According to r2SCAN meta-GGA, Ni2Rh2IrPt2 (C2/m) has a net magnetization of 0.59 μB/atom.
According to DFT-LDA, tetragonal InCu3 (I4/mmm) has a net magnetization of 0.00 μB/atom.
At the r²SCAN+U level, CeClF2 (Cmcm) shows a net magnetization of 0.25 μB/atom.
At the optPBE-vdW level, rhombohedral Bi2CuRuO6 (R3) (at 2 GPa) (remark: not the ground state) shows a net magnetization of 0.28 μB/atom.
At the revTPSS level, orthorhombic AlTa3 (Cmcm) shows a net magnetization of 0.00 μB/atom.
At the r²SCAN+rVV10 level, trigonal TiPtYTe5 (P3) shows a net magnetization of 0.00 μB/atom.
According to r2SCAN meta-GGA, CeSc3(BO3)4 (R32) (remark: the magnetic order is undecided) has a net magnetization of 0.05 μB/atom.
According to r2SCAN meta-GGA, tetragonal NiBa3O5 (I4/mcm) has a net magnetization of 0.44 μB/atom.
According to r2SCAN meta-GGA, Ti2Fe4GaAl (P4/mmm) has a net magnetization of 0.29 μB/atom.
At the r²SCAN+U level, monoclinic MnAsO4·H2O (C2/c) shows a net magnetization of 0.00 μB/atom.
According to r2SCAN meta-GGA, CsMn(SCN)3 (P21/c) has a net magnetization of 0.00 μB/atom.
According to r2SCAN meta-GGA, tetragonal Pt4RhRu (P4/mmm) has a net magnetization of 0.00 μB/atom.